crystal  symmetry  experiment  functional  result
C4Nb3Ta2  C2/m  -  r²SCAN  E_above_hull 33 meV per atom; cohesive energy of the solid 7.97 eV/atom; electronic density of states at the Fermi level N(E_F) 0.28 per eV per atom; unrenormalized Sommerfeld coefficient γ_0 5.85 mJ/(mol K²); mass density 10.37 g/cm3; spin-orbit-corrected formation energy per atom -0.672 eV/atom
NbTa2W5  P-4m2  -  PBEsol+DMFT  electronic specific-heat coefficient γ 8.688 mJ/(mol K²)
AlC2Zr  P4/mmm  -  PET-OMAD-S (machine-learned potential)  lowest ω_opt(Γ) (< 0 if imaginary) 160.9 cm⁻¹; directionally averaged linear coefficient of thermal expansion (CTE) at room temperature 11.13 ppm/°C; in-plane (⊥ c) coefficient of linear thermal expansion at room temperature 8.242 ppm/°C; CTE ∥ c at room temperature 16.91 ppm/°C; Grüneisen constant γ at room temperature 2.303; heat capacity at room temperature under constant pressure 79.96 J/(mol K)
AgIr2Mg3  P4/mmm  -  r²SCAN  E_above_hull 29 meV per atom; cohesive energy of the solid 4.02 eV/atom; electronic density of states at the Fermi level N(E_F) 0.28 per eV per atom; unrenormalized Sommerfeld coefficient γ_0 4.02 mJ/(mol K²); mass density 9.97 g/cm3; spin-orbit-corrected formation energy per atom -0.291 eV/atom
B3NO3  R32  -  r2SCAN, quasi-harmonic to first order, at constant pressure, with the electrons' part, if any  heat capacity at constant pressure at room temperature (r2SCAN) 82.6 J/(mol K)
Ag3Sb  Pmmn  Ag3Sb (phase not stated): heat capacity = 101.7 J/(mol K) (298 K)  r²SCAN  molar heat capacity at constant volume at 50 K 63.6 J/(mol K); molar heat capacity at constant volume at 100 K 88.0 J/(mol K); molar heat capacity at constant volume at 200 K 96.4 J/(mol K); molar heat capacity at constant volume at 298 K 98.4 J/(mol K); molar heat capacity at constant volume at 600 K 99.6 J/(mol K); molar heat capacity at constant volume at 1000 K 99.6 J/(mol K)
BaFe3Sn6  Cmcm  -  r²SCAN  E_above_hull 145 meV per atom; cohesive energy of the solid 3.62 eV/atom; electronic density of states at the Fermi level N(E_F) 0.43 per eV per atom; unrenormalized Sommerfeld coefficient γ_0 10.0 mJ/(mol K²); mass density 7.20 g/cm3; spin-orbit-corrected formation energy per atom -0.063 eV/atom
Cu3GeO4  Pmn2_1  -  r²SCAN  molar heat capacity at constant volume at 50 K 43.2 J/(mol K); molar heat capacity at constant volume at 100 K 87.2 J/(mol K); molar heat capacity at constant volume at 200 K 136.8 J/(mol K); molar heat capacity at constant volume at 298 K 161.6 J/(mol K); molar heat capacity at constant volume at 600 K 188.0 J/(mol K); molar heat capacity at constant volume at 1000 K 195.2 J/(mol K)
IrMn2Mo  Imm2  -  r²SCAN  E_above_hull 131 meV per atom; cohesive energy of the solid 4.98 eV/atom; electronic density of states at the Fermi level N(E_F) 0.42 per eV per atom; unrenormalized Sommerfeld coefficient γ_0 3.92 mJ/(mol K²); mass density 11.65 g/cm3; spin-orbit-corrected formation energy per atom -0.175 eV/atom
Fe2Ga8Pr  Pbam  -  r²SCAN  E_above_hull 25 meV per atom; electronic density of states at the Fermi level N(E_F) 0.23 per eV per atom; unrenormalized Sommerfeld coefficient γ_0 5.8 mJ/(mol K²); mass density 7.41 g/cm3; net moment of the non-4f electrons 0.00 μB per formula unit
CaAl11  I41/amd  -  r²SCAN  E_above_hull 52 meV per atom; cohesive energy of the solid 3.50 eV/atom; electronic density of states at the Fermi level N(E_F) 0.46 per eV per atom; unrenormalized Sommerfeld coefficient γ_0 13.1 mJ/(mol K²); mass density 2.57 g/cm3
Ag2O3Si  Cmc2_1  Ag2O3Si (amorphous): heat capacity = 30.36 cal/(mol K) (298 K)  a learned potential, harmonic, at constant volume, without any electrons' part, on a structure that the potential relaxed and DFT didn't  harmonic phonon heat capacity at 298 K calculated with a machine-learned potential 112.8 J/(mol K)